| Crystal | Symmetry | System | Theory | Result | experiment |
|---|---|---|---|---|---|
| rhombohedral MoS2 | - | - | rVV10 | lowest optical phonon at the zone centre (negative if imaginary) 269.6 cm⁻¹; mean lattice thermal conductivity at 300 K 54.35 W/(m K); lattice thermal conductivity across the c axis at 300 K 79.57 W/(m K); lattice thermal conductivity along the c axis at 300 K 3.918 W/(m K); mean lattice thermal conductivity at 300 K with a single isotope of each element 63.61 W/(m K) | MoS2 (P63/mmc): thermal conductivity 52 W/(m K) (298 K, few-layer), thermal conductivity 52 W/(m K) (in the basal plane, 298 K, few-layer, laser-power-dependent Raman); MoS2 (phase not stated): thermal conductivity 4.75 W/(m K) (along c, 298 K, bulk, approximate value) |
| PtNi2Ge4 | R-3m, #166 | - | DFT-HSE06 | lowest optical phonon at the zone centre (negative if imaginary) 64.46 cm⁻¹ | - |
| YCo4Ga | F-43m, #216 | -3% [001] uniaxial strain | DFT-HSE06 | lowest optical phonon at the zone centre (negative if imaginary) 94.47 cm⁻¹ | - |
| AlSiO3 | P-31m, #162 | - | DFT-PBEsol | lowest optical phonon at the zone centre (negative if imaginary) 265.1 cm⁻¹ | - |
| ordered In0.5Ga0.5Te | I4/mcm, #140 | -1.5% [100] uniaxial strain | DFT (LDA) | lowest optical phonon at the zone centre (negative if imaginary) -47.67 cm⁻¹ | - |
| Ca2CdBi2 | Cmc21, #36 | - | PET-OMat-S (machine-learned potential) | lowest optical phonon at the zone centre (negative if imaginary) 38.66 cm⁻¹ | - |
| ZrS2 | P63mc | +3% uniaxial strain along [11-20], other dimensions held | r2SCAN+D3(BJ) | lowest optical phonon at the zone centre (negative if imaginary) 21.78 cm⁻¹ | - |
| SiSSe | C2/m, #12 | (001) biaxial strain, ε_∥ = -4.5%, ε_⊥ = 0 | SevenNet-0+D3(BJ) (machine-learned potential) | lowest optical phonon at the zone centre (negative if imaginary) 69.43 cm⁻¹ | - |